At the SevenNet-l3i5 (machine-learned potential) level, TiTaC₂ (R3̄m, No. 166) shows a cell volume V (hexagonal axes) of 128.9 Å³ and a number of formula units Z of 3.
At the GGA-PBE level, Sr₃Bi₂ (R3̄c, No. 167) shows a cell volume V (hexagonal axes) of 1405 Å³, a number of atoms in the cell of 30 and a volume per atom of 46.84 Å³.
At the DFT-LDA level, LiO (P4₂/mnm, No. 136) shows a cell volume V (8 atoms) of 75.53 Å³.
According to r2SCAN meta-GGA, RbSrPd₄Tl₂ (C2/c, No. 15) has a cell volume V (Z = 4) of 847.4 Å³.